Simulation summary

PbBi2TiO6 (R3) | HSE06 | unit cell volume (hexagonal axes, 30 atoms): 467.7 Å³ | volume per atom: 15.59 Å³
ZrN (P6_3/mmc, No. 194) | PBE | volume of the conventional unit cell (Z = 2): 50.15 Å³ | volume per atom: 12.54 Å³
BaEuAl8 (Cmmm, No. 65) | PBE | volume of the conventional unit cell: 449.3 Å³ | number of formula units Z: 2
In3SbP2 (I-4m2, No. 119) | LDA+SOC | cell volume V: 329.9 Å³ | number of atoms in the cell: 12 | volume per atom: 27.49 Å³
MgY2Li (P4mm, No. 99) | PBEsol | unit cell volume (Z = 1): 103.7 Å³
CdAl3N (Pm-3m) | MACE-MPA-0 (machine-learned potential) | cell volume (Z = 1): 65.59 Å³
NbWZr2S8 (P3m1, No. 156) | rVV10 | cell volume (12 atoms): 252.9 Å³ | volume per atom: 21.07 Å³
NaP (P2_12_12_1, No. 19) | r2SCAN | volume of the unit cell: 340.3 Å³ | number of atoms in the cell: 16
LaCo2Ge2 (I4/mmm, No. 139) | r2SCAN | conventional cell volume: 173.4 Å³ | number of atoms in the cell: 10
SiC (Pnma) | r2SCAN | unit cell volume (Z = 36): 750.2 Å³
Zn2SSe (P3m1) | r2SCAN | conventional cell volume: 169.1 Å³ | number of formula units Z: 2
In3AlN4 (Cm, No. 8) | PBEsol | cell volume (32 atoms): 450.5 Å³
Rh4CuAl5 (P-6m2, No. 187) | MACE-MPA-0 (machine-learned potential) | unit cell volume (10 atoms): 140.2 Å³
L12 TiAl3 (Pm-3m) | r2SCAN | volume of the unit cell: 61.80 Å³ | number of atoms in the cell: 4
Ag2GaGeTe4 (I-4, No. 82) | r2SCAN+rVV10 | conventional cell volume (Z = 2): 500.2 Å³
Sr3ZrSn2O9 (Cmmm, No. 65) | MACE-MPA-0 (machine-learned potential) | cell volume: 425.3 Å³ | number of formula units Z: 2
BaSrO2 (R-3m, No. 166) | AM05 | cell volume V (hexagonal axes): 319.4 Å³ | number of formula units Z: 3
HfNBr (Pmmn) | r2SCAN+D4 | unit cell volume (Z = 2): 128.3 Å³
In6As5Sb (P3m1) | GFN1-xTB (tight binding) | unit cell volume (12 atoms): 349.8 Å³ | volume per atom: 29.15 Å³
ScInN (P3m1) | r2SCAN | cell volume: 93.36 Å³ | number of formula units Z: 2
chalcopyrite AgGaSe2 (I-42d) | PET-OMAD-S (machine-learned potential) | cell volume V: 388.8 Å³ | number of atoms in the cell: 16
InGa3Se4 (R3m, No. 160) | rev-vdW-DF2 | cell volume V (hexagonal axes): 629.2 Å³ | number of formula units Z: 3
RuPt2 (Cmcm, No. 63) | MACE-MPA-0 (machine-learned potential) | cell volume V (Z = 4): 179.6 Å³
Ni7Si (Fm-3m, No. 225) | PBEsol | volume of the unit cell: 331.8 Å³ | number of formula units Z: 4